Computed values

orthorhombic TiCuSi (space group Pnma, no. 62) by r2SCAN meta-GGA → highest phonon energy 50 meV
trigonal SrY2Se3 (space group P-3m1, no. 164) by r2SCAN meta-GGA → highest phonon energy 26 meV
cubic La4RhIn12 (space group Im-3m, no. 229) by r2SCAN meta-GGA → highest phonon energy 22 meV
rhombohedral Nb3N2 (space group R-3c, no. 167) by r2SCAN meta-GGA → highest phonon energy 73 meV
cubic Hf3In (space group Pm-3m, no. 221) by PBEsol + SOC → highest phonon energy 20 meV
NbW5 (space group Cmmm) by r2SCAN meta-GGA → highest phonon energy 33 meV
Hf4Al3 (space group P6/mmm) by PBEsol + SOC → highest phonon energy 53 meV
hexagonal PrAuIn (space group P-62m, no. 189) by r2SCAN meta-GGA → highest phonon energy 19 meV
hexagonal Ba5Al5Pb (space group P-6m2, no. 187) by r2SCAN meta-GGA → highest phonon energy 38 meV
tetragonal NiPd2Zn3 (space group P4/mmm, no. 123) by r2SCAN meta-GGA → highest phonon energy 30 meV
tetragonal Zr2Pd2CuAgIn2 (space group P-4m2, no. 115) by r2SCAN meta-GGA → highest phonon energy 26 meV
BaSc2Sb2O (space group P4/mmm) by r2SCAN meta-GGA → highest phonon energy 54 meV
hexagonal InNbS2 (space group P-6m2, no. 187) by r2SCAN meta-GGA → highest phonon energy 53 meV
2H-MoSe2 (space group P63/mmc), holes by PBEsol on HSE06 bands → highest phonon energy 43 meV
Pt7Sb (space group Fm-3m) by r2SCAN meta-GGA → highest phonon energy 22 meV
tetragonal LaOs2Si2 (space group I4/mmm, no. 139) by PBEsol + SOC → highest phonon energy 50 meV
trigonal AgAl2 (space group P-3m1, no. 164) by r2SCAN meta-GGA → highest phonon energy 43 meV
orthorhombic Ba2PtIrN2 (space group Pmmm, no. 47) by PBEsol + SOC → highest phonon energy 110 meV